| Formula | Space group | Method | Result |
|---|---|---|---|
| trigonal Mg-Ir-Cu compound Mg3IrCu2 | #164 | r2SCAN meta-GGA | stiffness coefficient c11 186 GPa; stiffness coefficient c12 68.9 GPa; stiffness coefficient c13 45.2 GPa; stiffness coefficient c33 201 GPa; stiffness coefficient c44 39.6 GPa; stiffness coefficient c14 -28.9 GPa |
| orthorhombic scandium nickel silicide (Sc4Ni3Si) | #25 | r2SCAN meta-GGA | plasma frequency 3.28 eV; Fermi-surface rms average of vF 2.75 ×10⁵ m/s; ρλ 14.0 ×10⁻¹⁶ Ω m²; smallest principal plasma frequency 1.59 eV; largest principal plasma frequency 4.22 eV; ρλ product along the best axis 8.61 ×10⁻¹⁶ Ω m² |